Simulation summary

r2SCAN meta-GGA gives CuSe (space group P4/nmm, No. 129) (wavelength: 633, thickness: 10) a variation of reflectance R with polarisation at 633 nm of 13 points.